CaLaAuSi3 (space group Fmmm)
functional: r²SCAN
unscreened plasma energy of free electrons: 3.03 eV
least unscreened plasma energy over polarisations: 2.62 eV
lowest plasmon: 13.65 eV
sunlight absorbed by an opaque piece: 55 %
daylight through a 10 nm film: 24 %
width of hyperbolic range: 0.00 eV

MgZr6Zn23 (space group Fm-3m)
functional: r²SCAN
unscreened plasma energy of free electrons: 2.45 eV
lowest plasmon: 14.45 eV
sunlight absorbed by an opaque piece: 44 %
daylight through a 10 nm film: 25 %
mean interband ε2 from 800 to 2500 nm: 40